According to rVV10, rhombohedral MnFeP2Te6 in R3, No. 146 (remark: doubtful; another spin order may be lower) has a magnetic moment of 2.1 μB per formula unit.

At the r2SCAN level, rhombohedral SrS2O6 in R-3m, No. 166 shows a net moment per formula unit of 0.00 μB.

At the PBE+U level, rhombohedral P2FeGaO6 in R3m, No. 160 (remark: another spin order may be lower) shows a total magnetic moment of 5.0 μB/formula unit.

At the r2SCAN level, orthorhombic NaSrNi2N2 in Pmmm, No. 47 shows a magnetic moment of 0.00 μB/formula unit.

At the HSE06 level, tetragonal CsNaIBr in P4/nmm, No. 129 shows a total magnetization per formula unit of 0.00 μ_B.

According to r2SCAN, Heusler Rh2HfAl has a magnetic moment of 0.00 μB per formula unit.

At the r2SCAN level, tetragonal NpAu2Ge2 in I4/mmm, No. 139 (remark: not the ground state; doubtful: the cell isn't fully relaxed) shows a net moment per formula unit of 4.05 μB.

At the r²SCANh level, orthorhombic Hg4TeS3 in Pmn21, No. 31 shows a magnetic moment of 0.00 μB/formula unit.

At the optB86b-vdW+U level, monoclinic KNaPuCl6 in Cm, No. 8 (remark: another spin order may be lower) shows a total spin moment per formula unit of 4.00 μB.

At the PBEsol level, orthorhombic FeCo5Ni12 in Cmmm, No. 65 shows a total magnetic moment per formula unit of 18.76 μB.

According to HSE06, monoclinic Ga3BN2 in P21/c, No. 14 has a total spin moment of 0.00 μB/formula unit.

At the r2SCAN level, monoclinic Th5PSe4 in C2/m, No. 12 shows a magnetic moment per formula unit of 0.00 μB.